Calculated properties

## spinel MgIn<sub>2</sub>S<sub>4</sub>
r2SCAN results
static dielectric constant: 11

## tetragonal CaCu<sub>2</sub>SiS<sub>4</sub> in I-42m
HSE06 results
computed smallest direct gap: 3.290 eV

## B2 GdAl in Pm-3m, (110) surface, 5.1 Å film
PBEsol results
computed band gap: 0.0 eV

## C8H5NOS2 in Pna21
r2SCAN+rVV10 results
formation energy: 0.0 eV/atom

## tetragonal V<sub>5</sub>Te<sub>2</sub> in I4/mmm, with the lattice vectors of Ta<sub>5</sub>Te<sub>2</sub>
rev-vdW-DF2 results
density of states within about 0.2 eV of the Fermi level: 1.139 states/eV per atom

## cubic IrGe<sub>2</sub> in Fm-3m
MACE-MPA-0 (machine-learned potential) results
bulk modulus: 150 GPa

## monoclinic SrAg<sub>2</sub>SiSe<sub>2</sub>S<sub>2</sub> in C2, conduction-band electrons
HSE06+SOC results
highest power factor over relaxation time (300 K): 2.1 ×10¹⁰ W/(m K² s)
highest power factor over relaxation time (600 K): 7.4 ×10¹⁰ W/(m K² s)
highest power factor over relaxation time (900 K): 16 ×10¹⁰ W/(m K² s)

## tetragonal ZrNbGe<sub>2</sub>Sb<sub>2</sub> in P4mm
PBEsol results
lowest optical phonon at the zone centre (negative if imaginary): 103.8 cm⁻¹
resistivity from phonons at 300 K (in the basal plane): 19.17 μΩ cm
resistivity from phonons at 300 K (along c): 93.24 μΩ cm
electron-phonon coupling constant λ: 0.213
electrons' mean free path at 300 K: 11.25 nm